| compound | space group | functional | result |
|---|---|---|---|
| β-silicon nitride | - | PBE | volume of the unit cell (14 atoms) 148.8 Å³ |
| SCl6 | R-3 | r2SCAN+rVV10 | volume of the conventional unit cell (hexagonal axes) 491.2 Å³; number of formula units Z 3 |
| CoNi4Ag3 | Cmmm | PBEsol | unit cell volume (Z = 2) 203.9 Å³; volume per atom 12.74 Å³ |
| HfZrN2IBr | P2 | r2SCAN | volume of the conventional unit cell 578.6 Å³; number of formula units Z 4; volume per atom 24.11 Å³ |
| MoP2 | P6/mmm | WC | volume of the conventional unit cell 40.96 Å³; number of formula units Z 1 |
| Cs3SbTe4 | I-43m | r2SCAN+rVV10 | unit-cell volume 744.0 Å³; number of formula units Z 2; volume per atom 46.50 Å³ |
| cesium lead fluoride | I4/mcm | PBE | cell volume V 462.9 Å³; number of formula units Z 4 |
| SrC2N2S2 | C2/c | PBEsol | cell volume V (28 atoms) 518.1 Å³ |
| PbLa2HfO6 | P21/c | MACE-MPA-0 (machine-learned potential) | cell volume V (Z = 2) 319.7 Å³; volume per atom 15.98 Å³ |
| CsThPa2O3N3 | C2/m | r2SCAN+rVV10 | unit cell volume (Z = 4) 723.6 Å³ |
| LiTiPtGa | P4/nmm | r2SCAN | cell volume (Z = 2) 120.5 Å³ |
| Li2PtGa | F-43m | PBEsol | conventional cell volume 214.7 Å³; number of atoms in the cell 16 |